First-principles data

trigonal ordered PbSe0.5Te0.5 (space group P3m1) by r²SCAN+rVV10 → unit-cell volume 157.4 Å³, number of atoms in the cell 4, volume per atom 39.36 Å³
monoclinic PBrCl8 (space group Cm) by r²SCAN+rVV10 → unit-cell volume 549.6 Å³, number of atoms in the cell 20
orthorhombic K2Li2HfTe4 (space group C222) by r²SCAN → unit-cell volume (Z = 2) 625.5 Å³
tetragonal MnCo2Tl3 (space group P4/mmm) by PBEsol → unit-cell volume 99.13 Å³, number of formula units Z 1